Mn2RuSi (F-43m)
functional: r2SCAN
number of electrons in occupied 3d states per Mn atom: 5.7
occupied Mn 3d band center relative to the Fermi level: -3.04 eV
number of electrons in occupied 4d states per Ru atom: 7.6
occupied Ru 4d band center relative to the Fermi level: -3.20 eV
number of electrons in occupied 3p states per Si atom: 3.1
occupied Si 3p band center relative to the Fermi level: -4.72 eV

CuYBaS₃ (Cmcm)
functional: r2SCAN
pressure coefficient dω/dp of the highest optical phonon: 7.8 cm-1/GPa
Grüneisen parameter γ_i of the highest-wavenumber mode: 1.42
min. Grüneisen γ (modes ≥ 50 cm-1): 0.72
bulk modulus: 58 GPa

Zn₃Pt₂NiLa₃ (P6̄2m)
functional: r2SCAN
bulk modulus B_0: 84 GPa

Tl₂RbCsBr₄ (P2/m)
functional: HSE06
calculated minimum direct band gap: 4.01 eV
calculated band gap including spin-orbit coupling: 3.69 eV
calculated E_g^dir (with SOC): 3.79 eV

Cu₃Sc (Fm3̄m), on the lattice of ScZn3
functional: r2SCAN
density of states N(E) averaged over approximately E_F ± 0.2 eV: 0.628 states/eV per atom
⟨v_F⟩: 5.482 10⁵ m/s

TiIn₃Mg₂S₈ (R3̄m)
functional: r2SCAN
saturation magnetization: 0.038 T

ScI3 (R-3), +1.5% biaxial strain in the (0001) plane
functional: HSE06+D3
frequency of the lowest Γ-point optical mode (negative values denote imaginary frequencies): 39.02 cm^-1

La₄N₂Te₃ (Pnma), at 300 K
functional: r2SCAN+rVV10
upper cut-off frequency enclosing 50% of the integrated spectral thermal conductivity κ(ω): 34 cm^-1
upper cut-off frequency enclosing 90% of the integrated spectral thermal conductivity κ(ω): 314 cm^-1